Computed values

PBEsol+DMFT predicts that the (10-10) surface of Ti2CuAl3 (space group P63/mmc) (8.9 Å film) has an electronic heat capacity coefficient γ of 21.822 mJ/(mol K²).